First-principles data

compound; symmetry; functional; unscreened Drude ħω_p [eV]; lowest of the three principal unscreened plasma energies [eV]; lowest plasmon excitation energy [eV]; quasi-static Q_LSPR (−ε_1/ε_2) at 633 nm; solar absorptance at zero transmittance [%]; VLT (10 nm film) [%]
Ge3 Ni12 V1; P4/mmm; r²SCAN; 1.98; 1.33; 17.68; 0.44; 34; 16